Simulation summary

According to r2SCAN with HSE06 band edges, a Ba3Sr/ZrO2 stack (remark: a learned potential made the glass; doubtful) has a Schottky barrier Φ_p of 4.341 eV.